Simulation summary

We ran the study of adsorption in HSE06 (starting from r²SCAN's structures) on ScNiB3(010) (space group Cmcm) and found that its adsorption energy of H by HSE06 is -0.928 eV, its adsorption energy of CO by HSE06 is -1.58 eV and its adsorption energy of H less that of CO by HSE06 is 0.65 eV.